## cubic NiCoMnGe (F-43m, #216)
r2SCAN results
magnetic moment per formula unit: 5.97 μB

## rhombohedral Mo3TeS8 (R-3m, #166)
rVV10 results
remark: another spin order may be lower
net moment: 2.29 μB/formula unit